When NiIr5 (P-6m2) is calculated with r2SCAN+rVV10, the unit-cell volume (Z = 1) is 81.65 Å³. When cubic Ca1 Se1 (Pm$\bar{3}$m) is calculated with PET-OMat-S+D3(BJ) (machine-learned potential), the unit-cell volume (Z = 1) is 46.51 Å³. We ran r2SCAN+D4 on monoclinic C$_2$H$_5$SBr (P2$_1$) and found that its unit-cell volume is 225.2 Å³ and its number of atoms in the cell is 18. We ran r2SCAN+rVV10 on hexagonal Pb1 Se1 (P6$_3$/mmc) and found that its unit-cell volume (4 atoms) is 117.2 Å³.